Computed values

Within r2SCAN, Ga$_3$HfIr$_2$NiZr$_2$ (space group Amm2, orthorhombic) is found to have a nearest-neighbour bond length d(Ni–Ga) of 2.49 Å, a nearest-neighbour bond length d(Ir–Ga) of 2.71 Å, a nearest-neighbour bond length d(Hf–Ir) of 2.75 Å and a nearest-neighbour bond length d(Zr–Ir) of 2.77 Å.
Au$_4$Pd$_4$Ti (space group I4/mmm, tetragonal) was studied in r2SCAN, where its nearest-neighbour bond length d(Ti–Pd) equals 2.73 Å and its nearest-neighbour bond length d(Pd–Au) equals 2.78 Å.